| crystal | symmetry | theory | result |
|---|---|---|---|
| cubic MgSiF6 | Fm-3m | r²SCAN | unit cell volume (32 atoms) 395.0 Å³ |
| monoclinic Hg5ZnS4TeSe | Pm | GAM | cell volume (12 atoms) 351.2 Å³ |
| HT-TiPtGe | - | r²SCAN | volume of the conventional unit cell (Z = 4) 187.1 Å³; volume per atom 15.59 Å³ |
| tetragonal BaPr2FeTe5 | I4/mcm | GGA-PBE | unit cell volume 1171 Å³; number of atoms in the cell 36 |
| tetragonal Ta2V2Si4As3P | I4mm | HSE | unit-cell volume 353.1 Å³; number of formula units Z 2; volume per atom 14.71 Å³ |
| monoclinic Sr4RuN4 | C2/c | GGA-PBEsol | volume of the conventional unit cell 652.5 Å³; number of atoms in the cell 36; volume per atom 18.13 Å³ |
| monoclinic As3SbSe3Te3 | Pm | r²SCAN+rVV10 | cell volume V (10 atoms) 274.2 Å³ |
| cubic Ti6Ga2O | Fm-3m | PET-OMAD-S (machine-learned potential) | volume of the conventional unit cell 517.4 Å³; number of formula units Z 4 |
| AgAlSiO4 | I-4 | PET-MAD-S 1.6+D3(BJ) (machine-learned potential) | unit-cell volume 185.7 Å³; number of formula units Z 2 |
| orthorhombic Cs2HgClBr3 | Immm | HSE | volume of the conventional unit cell 556.3 Å³; number of formula units Z 2 |
| Y5Ru2 | C2/c | r²SCAN | unit-cell volume (28 atoms) 730.0 Å³ |
| tetragonal Cu2AuSn | P4/mmm | GGA-PBEsol | volume of the conventional unit cell 61.62 Å³; number of atoms in the cell 4 |
| tetragonal Sr5O3 | P4/nmm | r²SCAN | volume of the conventional unit cell (80 atoms) 2222 Å³ |
| Pb5MgSeTe5 | P3m1 | PET-OMAD-S (machine-learned potential) | volume of the unit cell 374.7 Å³; number of atoms in the cell 12 |
| hexagonal NdMn6Si5Ge | P6mm | GGA-PBE | unit-cell volume (13 atoms) 176.4 Å³; volume per atom 13.57 Å³ |
| Ag3InGeO5 | P21/m | r²SCAN | conventional cell volume (Z = 4) 534.0 Å³; volume per atom 13.35 Å³ |
| tetragonal Al2TeS4 | I4/m | r²SCAN+rVV10 | unit-cell volume (Z = 2) 321.6 Å³; volume per atom 22.97 Å³ |
| cubic Au4InPd7 | P-43m | r²SCAN | volume of the conventional unit cell 232.6 Å³; number of atoms in the cell 12 |
| monoclinic Sc5GeSe5 | C2/m | r²SCAN | unit-cell volume 486.0 Å³; number of atoms in the cell 22; volume per atom 22.09 Å³ |
| Pt | - | GFN1-xTB (tight binding) | conventional cell volume (4 atoms) 69.10 Å³ |
| trigonal MgZnO2 | P3m1 | GGA-PBEsol | unit cell volume 142.6 Å³; number of formula units Z 3 |
| monoclinic Ge2SnTeS3 | Cm | PET-OMAD-S (machine-learned potential) | unit cell volume (Z = 2) 332.2 Å³ |
| orthorhombic Ti4NbCo3 | Pmmm | r²SCAN | conventional cell volume (Z = 1) 114.0 Å³; volume per atom 14.25 Å³ |
| tetragonal Li2AgAuO4 | P42/mnm | r²SCAN | cell volume 185.6 Å³; number of formula units Z 2 |